* Sr6RhCu in P-31c: r²SCAN conventional cell volume (Z = 2) 684.8 Å³, volume per atom 42.80 Å³
* SrO₄ (strontium superoxide) in No. 15: GGA-PBEsol conventional cell volume 242.5 Å³, number of formula units Z 4, volume per atom 12.13 Å³
* K₂NiCl₄ in No. 123: LDA conventional cell volume 176.9 Å³, number of formula units Z 1
* Sr₂Au₃Si in No. 25: PET-OMAD-S (machine-learned potential) conventional cell volume 144.7 Å³, number of formula units Z 1
* Li₂TaNbO₆ in No. 146: GGA-PBE conventional cell volume (hexagonal axes) 346.2 Å³, number of formula units Z 3
* Ac₂BiBr₂ in No. 166: vdW-DF3-opt2 conventional cell volume (hexagonal axes, 15 atoms) 568.0 Å³
* CdZn5O6 in P3m1: r²SCAN+rVV10 conventional cell volume (Z = 1) 148.1 Å³, volume per atom 12.34 Å³
* In₃Al₂P₂Sb₃ in No. 160: GGA-PBEsol conventional cell volume (hexagonal axes) 854.3 Å³, number of atoms in the cell 30, volume per atom 28.48 Å³
* Fe2Ni in P-3m1: EAM (force field) conventional cell volume 34.28 Å³, number of atoms in the cell 3
* Mo₃S₂Te₄ in No. 156: HSE06+D3(BJ) conventional cell volume (9 atoms) 191.2 Å³, volume per atom 21.25 Å³
* YRhC2 in Amm2: r²SCAN conventional cell volume 106.7 Å³, number of atoms in the cell 8, volume per atom 13.34 Å³
* RuAsTe in No. 14: r²SCAN conventional cell volume (12 atoms) 239.0 Å³
* YHg in No. 221: PET-MAD-S 1.6 (machine-learned potential) conventional cell volume 51.31 Å³, number of atoms in the cell 2
* CdCN₂ (cadmium carbodiimide) in No. 166: GGA-PBEsol conventional cell volume (hexagonal axes) 157.3 Å³, number of atoms in the cell 12
* Rh2O3(II)-type aluminium oxide: GGA-PBEsol conventional cell volume (20 atoms) 167.5 Å³, volume per atom 8.373 Å³
* KAuTe in No. 51: rev-vdW-DF2 conventional cell volume 213.8 Å³, number of atoms in the cell 6
* SrCaPd2Ag2 in Imm2: HSE06 conventional cell volume (12 atoms) 257.5 Å³
* K2HgSnSe4 in I-42m: WC conventional cell volume 446.8 Å³, number of atoms in the cell 16
* Na₂Se (disodium selenide) in No. 139: GGA-PBE conventional cell volume (Z = 2) 160.4 Å³, volume per atom 26.73 Å³
* Y₂InC in No. 194: HISS conventional cell volume 183.8 Å³, number of atoms in the cell 8
* PtI₃ (platinum triiodide) in No. 15: PET-OMat-S+D3(BJ) (machine-learned potential) conventional cell volume (32 atoms) 1037 Å³, volume per atom 32.41 Å³
* YPd2Si2 in I4/mmm: GGA-PBEsol conventional cell volume (10 atoms) 166.2 Å³
* Co2Al3Te8 in P-3m1: r²SCAN+rVV10 conventional cell volume (26 atoms) 721.2 Å³
* LaRuIrAsP in No. 21: PET-MAD-S 1.6 (machine-learned potential) conventional cell volume 376.0 Å³, number of atoms in the cell 20